DFT results

crystal	symmetry	method	result
Ba₈PSb₃	#38	r2SCAN	unit cell volume 999.9 Å³; number of formula units Z 2
CdHgTe₂	#25	HISS	volume of the unit cell (12 atoms) 416.1 Å³
Cd₃SSeTe	#44	PET-OMAD-S (machine-learned potential)	unit cell volume (12 atoms) 346.1 Å³
Ti2VW	Fm-3m	HSE06	unit cell volume (Z = 4) 253.7 Å³; volume per atom 15.86 Å³
B₈HgPbTi₅	#156	r2SCAN	unit cell volume (Z = 1) 166.5 Å³
As₅GaIn₅N	#8	PBEsol	unit cell volume (Z = 2) 593.2 Å³
Sr4ZnCdSi4O2S12	P-4	r²SCAN+rVV10	conventional cell volume 541.7 Å³; number of atoms in the cell 24
CGd₂S	#166	PBE	volume of the conventional unit cell (hexagonal axes, 12 atoms) 237.2 Å³